Formula; Space group; Method; Net magnetic moment [μB/formula unit]
rock-salt ScS; Fm-3m; r2SCAN+rVV10; 0.00
Sr2PbRuO6; I4/m; SCAN; 0.00